Compound	Space group	System	Method	Result	experiment
YAu2Be2	I4/mmm	-	r2SCAN	crystallographic density Dx 10.01 g/cm³; atomization energy per atom 4.19 eV per atom; total density of states (TDOS) at EF 0.56 per eV per atom	-
Hg4BrCl	R3m	-	r2SCAN+D3	crystallographic density Dx 9.32 g/cm³; decomposition energy ΔEd (compound minus competing phases) 15 meV per atom	-
K2Ni3O4	R-3m	-	r2SCAN	crystallographic density Dx 4.03 g/cm³; decomposition energy ΔEd (compound minus competing phases) 25 meV per atom; atomization energy per atom 4.26 eV per atom	-
Rb2Na3(CN2)2(N3)	Fmmm	-	PBEsol	crystallographic density Dx 2.88 g/cm³	-
Rb2HgO2	P4_2/mcm	-	r2SCAN+rVV10	crystallographic density Dx 4.68 g/cm³; decomposition energy ΔEd (compound minus competing phases) 109 meV per atom; atomization energy per atom 2.70 eV per atom	-
CsBeTaO4	F-43m	-	r2SCAN	crystallographic density Dx 4.96 g/cm³; decomposition energy ΔEd (compound minus competing phases) 49 meV per atom; atomization energy per atom 6.22 eV per atom	-
Rh2ZnH2	I4/mmm	-	r2SCAN	crystallographic density Dx 9.97 g/cm³; decomposition energy ΔEd (compound minus competing phases) 69 meV per atom; atomization energy per atom 3.51 eV per atom; total density of states (TDOS) at EF 0.31 per eV per atom	-
Na2Pd	I4/mmm	no spin	r2SCAN	crystallographic density Dx 3.61 g/cm³; atomization energy per atom 2.09 eV per atom; total density of states (TDOS) at EF 0.293 per eV per atom	-
CuMg2TaO5	P31m	-	r2SCAN	crystallographic density Dx 6.15 g/cm³; atomization energy per atom 5.87 eV per atom	-
CsFeCu3As2	P2_1/m	-	r2SCAN+rVV10	crystallographic density Dx 6.52 g/cm³; decomposition energy ΔEd (compound minus competing phases) 40 meV per atom; atomization energy per atom 3.67 eV per atom; total density of states (TDOS) at EF 0.29 per eV per atom	-
Li2ZnGeS4	I-4	-	r2SCAN	crystallographic density Dx 2.91 g/cm³; decomposition energy ΔEd (compound minus competing phases) -22 meV per atom; atomization energy per atom 3.58 eV per atom	Li2ZnGeS4 (α, orthorhombic): density = 2.922 g/cm³ (X-ray density)
K2TlInTe4	I-42m	-	r2SCAN+rVV10	crystallographic density Dx 5.52 g/cm³; decomposition energy ΔEd (compound minus competing phases) 4 meV per atom; atomization energy per atom 2.88 eV per atom	-
LiSiBO4	I-4	-	r2SCAN	crystallographic density Dx 2.77 g/cm³; decomposition energy ΔEd (compound minus competing phases) -8 meV per atom; atomization energy per atom 6.17 eV per atom	-
CaPtBi	F-43m	-	r2SCAN+rVV10	crystallographic density Dx 9.73 g/cm³; decomposition energy ΔEd (compound minus competing phases) 46 meV per atom; atomization energy per atom 4.44 eV per atom; total density of states (TDOS) at EF 0.63 per eV per atom	-
La4Cu3Sb5As3	Pmm2	-	r2SCAN+rVV10	crystallographic density Dx 7.17 g/cm³; atomization energy per atom 4.44 eV per atom; total density of states (TDOS) at EF 0.30 per eV per atom	-
CaGe	Cmcm	-	r2SCAN	crystallographic density Dx 3.80 g/cm³; decomposition energy ΔEd (compound minus competing phases) -55 meV per atom; atomization energy per atom 3.74 eV per atom; total density of states (TDOS) at EF 0.34 per eV per atom	-
LiAlO2	I-42d	-	r2SCAN	crystallographic density Dx 2.72 g/cm³; decomposition energy ΔEd (compound minus competing phases) 30 meV per atom; atomization energy per atom 5.65 eV per atom	LiAlO2 (γ, P41212): density = 2.55 g/cm³
AgTiO2F	Pnma	-	r2SCAN	crystallographic density Dx 5.96 g/cm³; atomization energy per atom 5.20 eV per atom	-
LiRh2Tl	Fm-3m	-	r2SCAN	crystallographic density Dx 11.27 g/cm³; atomization energy per atom 3.69 eV per atom; total density of states (TDOS) at EF 0.582 per eV per atom	-
TlMn3CrO8	R-3m	-	r2SCAN	crystallographic density Dx 4.73 g/cm³; decomposition energy ΔEd (compound minus competing phases) 16 meV per atom; atomization energy per atom 4.89 eV per atom	-
KBi	Imma	-	vdW-DF-cx	crystallographic density Dx 6.05 g/cm³; decomposition energy ΔEd (compound minus competing phases) 12 meV per atom; total density of states (TDOS) at EF 0.27 per eV per atom	-
double perovskite Ba2MgWO6	-	-	r2SCAN	crystallographic density Dx 7.21 g/cm³; decomposition energy ΔEd (compound minus competing phases) -54 meV per atom; atomization energy per atom 6.08 eV per atom	-
ZrTiO4	Cmm2	-	r2SCAN	crystallographic density Dx 4.77 g/cm³; decomposition energy ΔEd (compound minus competing phases) 69 meV per atom	ZrTiO4 (orthorhombic, Pbcn): density = 5.15 g/cm³ (theoretical density from unit cell)
Lu2NbO5(OH)	P-1	-	r2SCAN	crystallographic density Dx 8.03 g/cm³; decomposition energy ΔEd (compound minus competing phases) 30 meV per atom; atomization energy per atom 6.61 eV per atom	-